Formula; Space group; Theory; Remark; Result
monoclinic La6Sb2TeSe3; #12; r2SCAN+rVV10; -; "distance to the convex hull 17 meV atom⁻¹; E_coh per atom 5.42 eV atom⁻¹; density of states at the Fermi energy 0.44 per eV per atom; band-structure Sommerfeld coefficient γ_band 12.5 mJ/(mol K²); density ρ 6.39 g cm⁻³; formation enthalpy with spin-orbit coupling -1.956 eV atom⁻¹"
amorphous 83Ta2O5–17Bi2O3 (mol%); -; r2SCAN+rVV10; a learned potential made the glass; "vibrational entropy S_vib at 300 K 2.60 k_B per atom; zero-point energy 68.8 meV atom⁻¹"
Sc2CrIr9; P4/mmm; PBEsol+DMFT; -; Sommerfeld coefficient 28.72 mJ/(mol K²)
tetragonal Y2Cu4GaAl3; #115; r²SCAN; -; "distance to the convex hull 60 meV atom⁻¹; E_coh per atom 4.19 eV atom⁻¹; density of states at the Fermi energy 0.45 per eV per atom; band-structure Sommerfeld coefficient γ_band 10.7 mJ/(mol K²); density ρ 5.69 g cm⁻³"
tetragonal MgMoCu2; #123; r²SCAN; -; "lowest zone-center optical phonon frequency (negative if imaginary) 143.6 cm⁻¹; directionally averaged linear coefficient of thermal expansion (CTE) at 300 K 16.20 ppm/K; Grüneisen constant γ at 300 K 2.292; C_P(T = 300 K) 97.24 J/(mol K); entropy at 298.15 K 129.00 J/(mol K)"
hexagonal TiRuAl2; #187; PET-OMAD-S (machine-learned potential); -; "lowest zone-center optical phonon frequency (negative if imaginary) 129.7 cm⁻¹; directionally averaged linear coefficient of thermal expansion (CTE) at 300 K 11.62 ppm/K; in-plane (⊥ c) coefficient of linear thermal expansion at 300 K 5.328 ppm/K; linear thermal expansion coefficient parallel to the c axis at 300 K 24.21 ppm/K; Grüneisen constant γ at 300 K 1.786; C_P(T = 300 K) 91.88 J/(mol K)"
cubic HfAuAl; #216; r²SCAN; -; "lowest zone-center optical phonon frequency (negative if imaginary) 163.2 cm⁻¹; directionally averaged linear coefficient of thermal expansion (CTE) at 300 K 7.122 ppm/K; Grüneisen constant γ at 300 K 1.530; C_P(T = 300 K) 70.65 J/(mol K); entropy at 298.15 K 99.96 J/(mol K)"
tetragonal HfAg3Zn12; #123; r²SCAN; -; "distance to the convex hull 51 meV atom⁻¹; E_coh per atom 2.10 eV atom⁻¹; density of states at the Fermi energy 0.23 per eV per atom; band-structure Sommerfeld coefficient γ_band 8.5 mJ/(mol K²); density ρ 8.82 g cm⁻³; formation enthalpy with spin-orbit coupling -0.058 eV atom⁻¹"
rhombohedral Ca4ScTa3N8; #166; r²SCAN; -; "distance to the convex hull 19 meV atom⁻¹; E_coh per atom 6.22 eV atom⁻¹; density of states at the Fermi energy 0.19 per eV per atom; band-structure Sommerfeld coefficient γ_band 7.0 mJ/(mol K²); density ρ 7.32 g cm⁻³; formation enthalpy with spin-orbit coupling -1.554 eV atom⁻¹"
ScGa2CrSe6; P21/m; PET-OMat, harmonic, at constant volume, on a structure that the potential relaxed and DFT didn't; -; harmonic phonon heat capacity at 298 K calculated with a machine-learned potential 236 J/(mol K)
Ca2Pd2Pt6P; Amm2; r²SCAN; -; "distance to the convex hull 42 meV atom⁻¹; E_coh per atom 5.27 eV atom⁻¹; density of states at the Fermi energy 0.40 per eV per atom; band-structure Sommerfeld coefficient γ_band 10.4 mJ/(mol K²); density ρ 12.54 g cm⁻³; formation enthalpy with spin-orbit coupling -0.707 eV atom⁻¹"
monoclinic CaO2 (calcium peroxide); #15; r²SCAN; -; "vibrational entropy S_vib at T = 50 K 1.8 J/(mol K); vibrational entropy S_vib at T = 100 K 10.8 J/(mol K); vibrational entropy S_vib at T = 200 K 36.3 J/(mol K); vibrational entropy S_vib at T = 298 K 58.2 J/(mol K); vibrational entropy S_vib at T = 600 K 103.8 J/(mol K); vibrational entropy S_vib at T = 1000 K 140.4 J/(mol K)"
monoclinic WO2F; #15; harmonic phonons (r2SCAN+U, with PBEsol+U's Born charges); -; "ratio of upper to lower edge of the lowest phonon band gap (r2SCAN+U, 1 if no gap) 1.11; zero-point energy (r2SCAN+U) 65.1 meV atom⁻¹; S_vib (298 K, r2SCAN+U) 84.4 J/(mol K); harmonic isochoric heat capacity at 298 K from r2SCAN with a Hubbard U correction 77.2 J/(mol K)"
tetragonal SrAu4Al2; #139; r²SCAN; -; "distance to the convex hull 67 meV atom⁻¹; E_coh per atom 3.79 eV atom⁻¹; density of states at the Fermi energy 0.31 per eV per atom; band-structure Sommerfeld coefficient γ_band 5.11 mJ/(mol K²); density ρ 11.58 g cm⁻³; formation enthalpy with spin-orbit coupling -0.569 eV atom⁻¹"
orthorhombic YPt4; #74; r²SCAN; -; "distance to the convex hull 37 meV atom⁻¹; E_coh per atom 6.20 eV atom⁻¹; density of states at the Fermi energy 0.64 per eV per atom; band-structure Sommerfeld coefficient γ_band 7.55 mJ/(mol K²); density ρ 16.84 g cm⁻³; formation enthalpy with spin-orbit coupling -0.792 eV atom⁻¹"
tetragonal BaCuO2 (barium cuprate); #123; r²SCAN; -; "distance to the convex hull 66 meV atom⁻¹; E_coh per atom 4.70 eV atom⁻¹; density of states at the Fermi energy 0.09 per eV per atom; band-structure Sommerfeld coefficient γ_band 0.84 mJ/(mol K²); density ρ 6.41 g cm⁻³"